{"formula": "B2 Li1 Na1 O4", "sg": "I-4", "xc": "GGA-PBE", "unit cell volume [Å³]": 389.8, "number of formula units Z": 6}